With DFT (r2SCAN), we obtain for tetragonal Al2Co2IrMn2Rh (P-4m2) a reflectance (450 nm) of 50 %, a reflectance (550 nm) of 49 %, a reflectance (633 nm) of 47 % and a reflectance (650 nm) of 47 %.
Calculations on orthorhombic Ba2CuIr (Amm2) with DFT (r2SCAN) yield a reflectance (450 nm) of 49 %, a reflectance (550 nm) of 44 %, a reflectance (633 nm) of 40 % and a reflectance (650 nm) of 40 %.
Calculations on CuSeS (P213) with DFT (r2SCAN) yield a reflectance (450 nm) of 37 %, a reflectance (550 nm) of 25 %, a reflectance (633 nm) of 11 % and a reflectance (650 nm) of 10 %.
With DFT (r2SCAN), we obtain for hexagonal GaIrMg2 (P63/mmc) a reflectance (450 nm) of 53 %, a reflectance (550 nm) of 52 %, a reflectance (633 nm) of 44 % and a reflectance (650 nm) of 43 %.
With DFT (r2SCAN), we obtain for orthorhombic BRuTa (Pmma) a reflectance (450 nm) of 55 %, a reflectance (550 nm) of 55 %, a reflectance (633 nm) of 54 % and a reflectance (650 nm) of 55 %.
Calculations on orthorhombic At3Cu2 (Imm2) with r2SCAN+rVV10 yield a reflectance (450 nm) of 15 %, a reflectance (550 nm) of 9 %, a reflectance (633 nm) of 8 % and a reflectance (650 nm) of 8 %.
With DFT (r2SCAN), we obtain for orthorhombic SiV2 (Pnma) a reflectance (450 nm) of 54 %, a reflectance (550 nm) of 55 %, a reflectance (633 nm) of 56 % and a reflectance (650 nm) of 56 %.
Calculations on orthorhombic Al10Co2Sc (Cmcm) with DFT (r2SCAN) yield a reflectance (450 nm) of 59 %, a reflectance (550 nm) of 61 %, a reflectance (633 nm) of 62 % and a reflectance (650 nm) of 62 %.
With DFT (r2SCAN), we obtain for hexagonal AuGeLu (P63mc) a reflectance (450 nm) of 61 %, a reflectance (550 nm) of 55 %, a reflectance (633 nm) of 52 % and a reflectance (650 nm) of 51 %.
With DFT (r2SCAN), we obtain for Sc2InS (R-3m) a reflectance (450 nm) of 44 %, a reflectance (550 nm) of 56 %, a reflectance (633 nm) of 59 % and a reflectance (650 nm) of 58 %.
Calculations on Sr2Ir2Al (C2/c) with DFT (r2SCAN) yield a reflectance (450 nm) of 45 %, a reflectance (550 nm) of 45 %, a reflectance (633 nm) of 45 % and a reflectance (650 nm) of 46 %.
Calculations on cubic AgPdZn2 (Fm-3m) with DFT (r2SCAN) yield a reflectance (450 nm) of 39 %, a reflectance (550 nm) of 92 %, a reflectance (633 nm) of 95 % and a reflectance (650 nm) of 96 %.
Calculations on monoclinic NiPd2Se6 (C2/m) with r2SCAN+rVV10 yield a reflectance (450 nm) of 55 %, a reflectance (550 nm) of 54 %, a reflectance (633 nm) of 54 % and a reflectance (650 nm) of 53 %.
With DFT (r2SCAN), we obtain for orthorhombic Ba2O5Zr2 (Imma) a reflectance (450 nm) of 15 %, a reflectance (550 nm) of 14 %, a reflectance (633 nm) of 15 % and a reflectance (650 nm) of 17 %.
Calculations on monoclinic MoNiPd4 (P2/m) with DFT (r2SCAN) yield a reflectance (450 nm) of 67 %, a reflectance (550 nm) of 70 %, a reflectance (633 nm) of 69 % and a reflectance (650 nm) of 70 %.
With DFT (r2SCAN), we obtain for cubic Er3Ni6Si2 (Im-3m) a reflectance (450 nm) of 50 %, a reflectance (550 nm) of 67 %, a reflectance (633 nm) of 69 % and a reflectance (650 nm) of 70 %.
Calculations on tetragonal Co2GdSi2 (I4/mmm) with DFT (r2SCAN) yield a reflectance (450 nm) of 43 %, a reflectance (550 nm) of 44 %, a reflectance (633 nm) of 46 % and a reflectance (650 nm) of 48 %.
With DFT (r2SCAN), we obtain for BaMg3Ir (Pm-3m) a reflectance (450 nm) of 49 %, a reflectance (550 nm) of 42 %, a reflectance (633 nm) of 38 % and a reflectance (650 nm) of 37 %.
Calculations on tetragonal Os2Si2Yb (I4/mmm) with DFT (r2SCAN) yield a reflectance (450 nm) of 35 %, a reflectance (550 nm) of 37 %, a reflectance (633 nm) of 44 % and a reflectance (650 nm) of 44 %.
Calculations on tetragonal Ga3PdSr2Zn4 (P-4m2) with DFT (r2SCAN) yield a reflectance (450 nm) of 55 %, a reflectance (550 nm) of 64 %, a reflectance (633 nm) of 61 % and a reflectance (650 nm) of 61 %.
Calculations on orthorhombic AuInNiPd (Pmmm) with DFT (r2SCAN) yield a reflectance (450 nm) of 58 %, a reflectance (550 nm) of 62 %, a reflectance (633 nm) of 62 % and a reflectance (650 nm) of 62 %.
With DFT (r2SCAN), we obtain for cubic AgAuMg3 (Pm-3m) a reflectance (450 nm) of 81 %, a reflectance (550 nm) of 87 %, a reflectance (633 nm) of 87 % and a reflectance (650 nm) of 87 %.
Calculations on CaRu2Al9 (P6/mmm) with DFT (r2SCAN) yield a reflectance (450 nm) of 56 %, a reflectance (550 nm) of 56 %, a reflectance (633 nm) of 54 % and a reflectance (650 nm) of 54 %.
Calculations on orthorhombic B4Mo2Nb (Immm) with DFT (r2SCAN) yield a reflectance (450 nm) of 50 %, a reflectance (550 nm) of 63 %, a reflectance (633 nm) of 71 % and a reflectance (650 nm) of 72 %.